[PET-OMat-S (machine-learned potential)] tetragonal KLiMoN2 [P-4m2, #115]: volume of the conventional unit cell (5 atoms) = 79.95 Å³
[r2SCAN meta-GGA] LiNpF4 [C2/c]: cell volume = 322.1 Å³, number of formula units Z = 4, volume per atom = 13.42 Å³
[DFT (PBEsol)] tetragonal TaIrRhAl [I-4m2, #119]: cell volume V (Z = 2) = 117.4 Å³, volume per atom = 14.68 Å³
[DFT (PBE)] cubic ordered Mg0.75Zn0.25O [Pm-3m, #221]: volume of the unit cell = 79.07 Å³, number of atoms in the cell = 8
[r²SCAN+rVV10] cubic ordered K0.25Na0.75Br [Pm-3m, #221]: conventional cell volume = 225.3 Å³, number of atoms in the cell = 8
[r2SCAN meta-GGA] tetragonal Zr2CoAuSn2 [I-42d, #122]: unit cell volume = 497.3 Å³, number of atoms in the cell = 24
[r2SCAN meta-GGA] orthorhombic Li3Ca2 [Fdd2, #43]: cell volume (40 atoms) = 1201 Å³
[PET-MAD-S 1.6 (machine-learned potential)] tetragonal Ga2S2Te [I4/mmm, #139]: cell volume V (Z = 2) = 200.7 Å³, volume per atom = 20.07 Å³
[r²SCAN+U] triclinic Ca4FeV3O12 [P-1, #2]: unit cell volume = 216.6 Å³, number of formula units Z = 1
[DFT (PBEsol)] hexagonal TaAs (tantalum arsenide) [P-6m2, #187]: unit cell volume (Z = 1) = 34.12 Å³, volume per atom = 17.06 Å³
[r2SCAN meta-GGA] Co4Al3Ge [P4/mmm]: volume of the conventional unit cell (8 atoms) = 91.64 Å³
[PBE+D3(BJ)] Li2MgSb [P4/mmm]: unit cell volume = 73.45 Å³, number of atoms in the cell = 4
[mBEEF] cubic LaYCuZn [F-43m, #216]: cell volume V (Z = 4) = 379.6 Å³, volume per atom = 23.73 Å³
[HSE06 hybrid DFT] tetragonal BePbN2 [I-42d, #122]: volume of the conventional unit cell = 187.2 Å³, number of formula units Z = 4
[r²SCAN+rVV10] triclinic C14H20O2 [P-1, #2]: unit cell volume (Z = 2) = 592.6 Å³, volume per atom = 8.230 Å³
[r2SCAN meta-GGA] AgAu5Bi [P4/mmm]: unit cell volume (Z = 1) = 142.6 Å³, volume per atom = 20.37 Å³